Simulation summary

According to DFT (r2SCAN), the Si 2p level in monoclinic Ru2CaSrSi4 (space group Pm) (reference: silicon, in space group 227) has a core-level binding energy referenced to the Fermi level of 98.67 eV, a core-level binding energy shift of -0.12 eV, an initial-state term of the binding energy shift ΔE_B of 0.20 eV and a screening contribution to the core-level shift of -0.32 eV.
At the DFT (r2SCAN) level, the Se 3d level in chalcopyrite copper indium diselenide (space group I-42d) (reference: 2H-NbSe2, in space group 194) shows a core-level binding energy referenced to the Fermi level of 54.21 eV, a core-level binding energy shift of 1.11 eV, an initial-state term of the binding energy shift ΔE_B of 0.84 eV and a screening contribution to the core-level shift of 0.27 eV.
According to DFT (r2SCAN), the Mn 2p level in NaCl-type manganese mononitride (reference: ferromagnetic MnP, in space group 62) has a core-level binding energy referenced to the Fermi level of 639.50 eV, a core-level binding energy shift of 0.80 eV, an initial-state term of the binding energy shift ΔE_B of 0.38 eV and a screening contribution to the core-level shift of 0.42 eV.
According to DFT (r2SCAN), the Fe 2p core level of D019 Fe3Sn (space group P63/mmc) (reference: LaFePO, in space group 129) has a core-level binding energy referenced to the Fermi level of 707.24 eV, a core-level binding energy shift of 0.44 eV, an initial-state term of the binding energy shift ΔE_B of 0.29 eV and a screening contribution to the core-level shift of 0.15 eV.